La1 O6 Sb1 Sr2 (P21/c, #14), (11-1) surface plane by DFT (r2SCAN) → surface energy γ 1.07 J m-2
Br6 Na1 Rb2 Rh1 (P-3m1, #164), (10-10) surface plane, d_slab = 12.7 Å by DFT (r2SCAN) → surface energy γ 0.11 J m-2
S2 Se1 Zn3 (Imm2, #44) by DFT (r2SCAN) → net magnetic moment μ 0.00 μB per atom
C2 W3 (Pm, #6) by DFT (r2SCAN) → net magnetic moment μ 0.00 μB per atom